Computed values

[Stillinger-Weber (force field)] cadmium zinc selenide CdZn2Se3 [P3m1, #156]: unit cell volume = 145.8 Å³, number of atoms in the cell = 6
[r2SCAN+rVV10] Au2ScRuO6 [Imma]: unit-cell volume = 490.0 Å³, number of formula units Z = 4, volume per atom = 12.25 Å³
[rev-vdW-DF2] NbN [Fm-3m]: volume of the conventional unit cell = 86.76 Å³, number of formula units Z = 4
[r2SCAN] Rh2SbAs [P2_1/m, #11]: volume of the unit cell = 137.3 Å³, number of atoms in the cell = 8
[GFN1-xTB (tight binding)] Al4As3Sb [Cm, #8]: unit cell volume = 357.0 Å³, number of formula units Z = 2
[HSE06] NaAgAl2S2Te2 [C2, #5]: unit cell volume = 424.6 Å³, number of formula units Z = 2, volume per atom = 26.54 Å³
[r2SCAN] Tb2ZrSe5 [Pnma]: cell volume (32 atoms) = 751.4 Å³
[HSE06] magnesium zinc beryllium oxide MgZn2BeO4 [I-42m, #121]: volume of the unit cell = 166.1 Å³, number of formula units Z = 2